B3 O12 Pa1 Ta2 (space group Fddd, orthorhombic) was studied in r²SCAN, where its unit cell volume (Z = 8) equals 1371 Å³ and its volume per atom equals 9.520 Å³.
the palladium tin ruthenium telluride Pd2SnRuTe6 (space group Pm, monoclinic) was studied in r²SCAN+rVV10, where its unit cell volume equals 1475 Å³, its number of atoms in the cell equals 60 and its volume per atom equals 24.59 Å³.
Within GGA-PBE, the hafnium gold nitride Hf3AuN (space group R-3c, rhombohedral) is found to have a unit cell volume (hexagonal axes) of 514.5 Å³ and a number of atoms in the cell of 30.
Within r²SCAN, the lithium promethium bismuth sulfide Li3PmBi2S6 (space group C2/m, monoclinic) is found to have a unit cell volume of 520.1 Å³, a number of formula units Z of 2 and a volume per atom of 21.67 Å³.
Within vdW-DF, TaAu2Pd intermetallic (space group Pmmn, orthorhombic) is found to have a unit cell volume of 141.9 Å³ and a number of formula units Z of 2.
La1 O1 S1 (space group Cmce, orthorhombic) was studied in PET-MAD-S 1.6 (machine-learned potential), where its unit cell volume (Z = 8) equals 465.4 Å³.
the cadmium magnesium zinc telluride Cd2MgZn5Te8 (space group Cm, monoclinic) was studied in HSE, where its unit cell volume equals 993.7 Å³, its number of atoms in the cell equals 32 and its volume per atom equals 31.05 Å³.
Within HSE, the potassium lanthanum bromide KLaBr4 (space group P4/mmm, tetragonal) is found to have a unit cell volume of 208.0 Å³ and a number of formula units Z of 1.
InF3 (space group R-3c) was studied in r²SCAN, where its unit cell volume (hexagonal axes) equals 358.3 Å³ and its number of formula units Z equals 6.
Within PET-OMAD-S (machine-learned potential), MgLiSn (space group F-43m) is found to have a unit cell volume (Z = 4) of 257.7 Å³ and a volume per atom of 21.47 Å³.
Within r²SCAN, the yttrium palladium boride Y2Pd6B (space group Fm-3m, cubic) is found to have a unit cell volume of 582.5 Å³ and a number of formula units Z of 4.
the barium calcium phosphide Ba2CaP2 (space group P21/c, monoclinic) was studied in r²SCAN+rVV10, where its unit cell volume (20 atoms) equals 661.4 Å³.
Within PET-OMat-S (machine-learned potential), BAlIn2N3P (space group Amm2) is found to have a unit cell volume (Z = 2) of 217.6 Å³.
Y2Sc4Ga3C3 (space group C2/c) was studied in r²SCAN, where its unit cell volume equals 860.2 Å³, its number of formula units Z equals 4 and its volume per atom equals 17.92 Å³.
Within r²SCAN, the lithium scandium beryllium carbide LiSc2BeC4 (space group Immm, orthorhombic) is found to have a unit cell volume (Z = 2) of 167.8 Å³.
Within WC, the barium lanthanum copper oxide BaLaCuO4 (space group I4mm, tetragonal) is found to have a unit cell volume (Z = 2) of 192.9 Å³ and a volume per atom of 13.78 Å³.